| crystal | space group | case | method | remark | result |
|---|---|---|---|---|---|
| K$_{2}$NiRhF$_{6}$ | I4/mmm, No. 139 | - | r2SCAN+U shifted to the HSE06 gap | - | refractive index at long wavelengths 1.59; electronic permittivity 2.51; refractive index at 589 nm 1.61; birefringence at long wavelengths 0.006; birefringence at 589 nm 0.006; Abbe number 28 |
| Y2ZnMnO6 | P21/c | - | r2SCAN+U | without LO-TO splitting | highest zone-center phonon 661 cm⁻¹ |
| CuAl$_{2}$(101)/LaAsTe(001) stack | - | - | r2SCAN+rVV10 | - | shortest distance across 2.62 Å; interface dipole 0.769 eV |
| Sr$_{2}$NiSn$_{2}$ | C2/m, No. 12 | - | r2SCAN | - | states at the Fermi level 0.63 per eV per atom |
| Sr$_{2}$EuCu$_{2}$NbO$_{8}$ | I4/mcm, No. 140 | - | r2SCAN+U | - | mean Bader basin volume (Sr) 16.2 Å³; mean Bader basin volume (Eu) 14.2 Å³; mean Bader basin volume (Cu) 9.5 Å³; mean Bader basin volume (Nb) 8.8 Å³; mean Bader basin volume (O) 12.5 Å³ |
| Sc$_{5}$MgIr$_{6}$ | Immm, No. 71 | - | r2SCAN | - | electrons per atom (filled shells, Sc 3d) 1.9; band centre from the Fermi level (filled shells, Sc 3d) -2.72 eV; electrons per atom (filled shells, Ir 5d) 8.1; band centre from the Fermi level (filled shells, Ir 5d) -2.72 eV |
| Zr$_{6}$NbIr$_{5}$ | Cmmm, No. 65 | - | r2SCAN | - | nearest neighbours (Zr–Ir) 2.84 Å; nearest neighbours (Zr–Nb) 2.87 Å |
| Y$_{3}$Co$_{4}$Al$_{12}$ | P6$_{3}$/mmc, No. 194 | - | r2SCAN | - | unscreened plasma energy of free electrons 2.03 eV; least unscreened plasma energy over polarisations 1.91 eV; lowest plasmon 16.39 eV; sunlight absorbed by an opaque piece 46 %; daylight through a 10 nm film 19 %; width of hyperbolic range 0.00 eV |
| TbTe(100)/HfIr$_{3}$(100) stack | - | - | r2SCAN+rVV10 | - | work of separation 3.24 J/m²; shortest distance across 2.65 Å; contact potential -1.87 eV |
| Te$_{4}$O$_{9}$ | R$\bar{3}$, No. 148 | Cl$_{O}$ defect, site 18f at 0.03 0.18 0.9, in equilibrium with the phases into which the crystal would decompose | r2SCAN+rVV10 with HSE06 band edges | - | formation energy with Fermi level at valence band top (charge +1) 0.10 eV; formation energy with Fermi level at valence band top (charge 0) 2.79 eV; formation energy with Fermi level at valence band top (charge -1) 5.22 eV |
| Ni$_{4}$Pt$_{4}$Cu | I4/mmm, No. 139 | +1.5% biaxial strain in the (110) plane | PBEsol | - | strain normal to the (110) plane -1.986 % |
| InCr$_{2}$VO$_{6}$ | R3, No. 146 | - | r2SCAN+U | - | electrons per atom (filled shells, In 5s) 0.5; band centre from the valence band top (filled shells, In 5s) -6.34 eV; electrons per atom (filled shells, In 5p) 0.7; band centre from the valence band top (filled shells, In 5p) -5.10 eV; electrons per atom (filled shells, Cr 3d) 4.1; band centre from the valence band top (filled shells, Cr 3d) -2.88 eV |
| LaMoBO$_{6}$ | P2$_{1}$, No. 4 | - | r2SCAN | - | nearest neighbours (B–O) 1.33 Å; nearest neighbours (Mo–O) 1.75 Å; nearest neighbours (La–O) 2.44 Å |
| Pm-3m NbRh3(100) on I-4 ZnGa2Se4(100) | - | - | r2SCAN+rVV10 | this method failed a lab check: work of separation | work of separation 2.34 J/m² |
| BaPdIn2 | Cmcm | - | r2SCAN | - | mean Bader charge (Ba) 1.22 e; mean Bader charge (Pd) -0.98 e; mean Bader charge (In) -0.12 e |
| Li$_{2}$MnCl$_{4}$ | Imma, No. 74 | - | r2SCAN+U | - | electron effective mass 2.50 electron masses |
| WV$_{3}$Si$_{3}$Ge | Pm, No. 6 | - | PBEsol | - | lowest optical phonon at the zone centre (negative if imaginary) 112.4 cm⁻¹; electron-phonon coupling constant λ 0.400; electrons' mean free path at 300 K 5.005 nm |
| Ba2DySbO6 | Fm-3m | - | r2SCAN | - | elastic constant (C11) 291 GPa; elastic constant (C12) 74.7 GPa; elastic constant (C44) 76.9 GPa |
| ZnBeTe$_{2}$ | P$\bar{4}$m2, No. 115 | - | a thermal average over PBEsol's bands (fitted to HSE06's, with spin-orbit coupling) | - | electrons' conductivity mass 0.34 mₑ |
| Rb2Rh(IO3)6 | R-3 | - | r2SCAN | - | energy above hull 0.0 meV/atom; cohesive energy 3.04 eV/atom; density 5.08 g/cm³; formation energy with spin-orbit coupling -0.596 eV/atom |
| Na$_{2}$H$_{2}$P$_{2}$O$_{7}$·6H$_{2}$O | C2/c, No. 15 | - | r2SCAN+rVV10 | - | electron mass within layers 0.53 m_e; electron density of states mass 0.52 m_e; effective density of conduction states at 300 K 9.3e+18 per cm³; distance to the next conduction band 1.01 eV; hole mass 15 m_e; hole mass within layers 36 m_e |
| Hf$_{3}$N$_{2}$ | R$\bar{3}$c, No. 167 | (10$\bar{1}$1) face, 9.1 Å film | r2SCAN | - | density of states within about 0.2 eV of the Fermi level 0.493 states/eV per atom |
| Ce(111) on Sr-ended SrHfO3(101) (orthorhombic perovskite structure) | - | - | r2SCAN+rVV10 | - | spacing 2.87 Å |
| V$_{6}$O$_{13}$ | Fmmm, No. 69 | - | r2SCAN+U | - | mean Bader charge (V) 2.26 e; mean Bader charge (O) -1.04 e |